compound; symmetry; theory; result
MgPd5Si2; Immm; r²SCAN; "absorption cross section per particle volume (C_abs/V) for a small sphere immersed in water, 400 to 700 nm 19 μm²/μm³; absorption cross section per particle volume (C_abs/V) for a small sphere immersed in water, 700 to 1350 nm 4.7 μm²/μm³"
Ba3Ru2TaO9; P6_3/mmc; r²SCAN; atomic volume 14 Å3/atom